Simulation summary

According to r2SCAN+rVV10, Hf7Ta7O12H10 in P-4m2, #115 has a unit cell volume of 367.9 Å³ and a number of atoms in the cell of 36.
According to r2SCAN+rVV10, AuTaSbS5 in P-1, #2 has a cell volume V of 1551 Å³, a number of atoms in the cell of 64 and a volume per atom of 24.24 Å³.
According to DFT (r2SCAN), AgAu3Hg4Se4 in P-1 (remark: doubtful: it relaxed to a cell whose proportions differ from the given one's by over 8%) has a unit cell volume of 324.6 Å³, a number of atoms in the cell of 12 and a volume per atom of 27.05 Å³.
At the DFT (r2SCAN) level, GeRuO4 in P-421m shows a unit cell volume of 714.2 Å³ and a number of atoms in the cell of 72.
At the mBEEF level, RhGa2Al6 in P-62m, #189 shows a volume of the unit cell (Z = 1) of 145.3 Å³ and a volume per atom of 16.14 Å³.
At the DFT (r2SCAN) level, CsKScInCl6 in R3, #146 shows a unit cell volume (hexagonal axes, Z = 3) of 960.0 Å³.
At the DFT (r2SCAN) level, NiZnGa in P4_2/mmc, #131 shows a unit cell volume of 88.44 Å³ and a number of formula units Z of 2.
According to DFT (r2SCAN), MgZn4Se5 in R-3m, #166 has a unit-cell volume (hexagonal axes) of 573.9 Å³, a number of atoms in the cell of 30 and a volume per atom of 19.13 Å³.